Simulation summary

Ba2MgP2 in Ibam, at 300 K; r2SCAN+rVV10; 3rd-order/2nd-order force ratio in percent for thermal displacements with classical statistics 19; % of heat-carrying phonon scattering from 4ph processes 7; off-diagonal contribution to lattice thermal conductivity in percent 7
triclinic CrLa₂O₂Se₂ in P1̄, at 300 K; r2SCAN; 3rd-order/2nd-order force ratio in percent for thermal displacements with classical statistics 17; % of heat-carrying phonon scattering from 4ph processes 16; off-diagonal contribution to lattice thermal conductivity in percent 4
rhombohedral Sc₂Cs₃Cl₉ in R3̄c, at 300 K; r2SCAN+rVV10; 3rd-order/2nd-order force ratio in percent for thermal displacements with classical statistics 23; % of heat-carrying phonon scattering from 4ph processes 15; off-diagonal contribution to lattice thermal conductivity in percent 22
alpha-triphosphorus pentanitride in C2/c, at 300 K; r2SCAN; 3rd-order/2nd-order force ratio in percent for thermal displacements with classical statistics 11; % of heat-carrying phonon scattering from 4ph processes 26; off-diagonal contribution to lattice thermal conductivity in percent 6
orthorhombic Ca₂PF in Pmmn, at 600 K; r2SCAN; 3rd-order/2nd-order force ratio in percent for thermal displacements with classical statistics 27; % of heat-carrying phonon scattering from 4ph processes 17; off-diagonal contribution to lattice thermal conductivity in percent 12
monoclinic CdSeO₄·H₂O in P2₁/c, at 300 K; r2SCAN; 3rd-order/2nd-order force ratio in percent for thermal displacements with classical statistics 18
huntite CaMg₃C₄O₁₂, at 600 K; r2SCAN; 3rd-order/2nd-order force ratio in percent for thermal displacements with classical statistics 18
tetragonal NbSnScO₆ in P4₂nm, at 300 K; r2SCAN; 3rd-order/2nd-order force ratio in percent for thermal displacements with classical statistics 14; % of heat-carrying phonon scattering from 4ph processes 5; off-diagonal contribution to lattice thermal conductivity in percent 5
MnFeS2 in P-4m2, at 600 K; r2SCAN+rVV10; 3rd-order/2nd-order force ratio in percent for thermal displacements with classical statistics 29; % of heat-carrying phonon scattering from 4ph processes 27; off-diagonal contribution to lattice thermal conductivity in percent 3
Ba2MgF6 in P-3m1, at 300 K; r2SCAN; 3rd-order/2nd-order force ratio in percent for thermal displacements with classical statistics 17; % of heat-carrying phonon scattering from 4ph processes 15; off-diagonal contribution to lattice thermal conductivity in percent 17
orthorhombic AlYSr₂S₅ in Cmc2₁, at 600 K; r2SCAN; 3rd-order/2nd-order force ratio in percent for thermal displacements with classical statistics 27; % of heat-carrying phonon scattering from 4ph processes 16; off-diagonal contribution to lattice thermal conductivity in percent 19
monoclinic germanium antimonide in C2/m, at 600 K; r2SCAN+rVV10; 3rd-order/2nd-order force ratio in percent for thermal displacements with classical statistics 23; % of heat-carrying phonon scattering from 4ph processes 13; off-diagonal contribution to lattice thermal conductivity in percent 2